1. Fe4AlGe (C2/m), transition: Curie: r2SCAN linear response, Monte Carlo Curie temperature from linear-response exchange parameters 1280 K